crystal  case  theory  remark  highest stable charge state [e]
sapphire (Al2O3)  Hf_Al center  HSE  shallow levels aren't counted  1